r2SCAN+rVV10 predicts that Ge4 Se1 Te3 (P63mc, No. 186) has a total magnetic moment of 0.00 μB/formula unit.
DFT (r2SCAN) predicts that Cr4 Sc1 Si4 Tm1 (P4/mmm, No. 123) (remark: 4f moments left out) has a total magnetic moment of 0.00 μB/formula unit.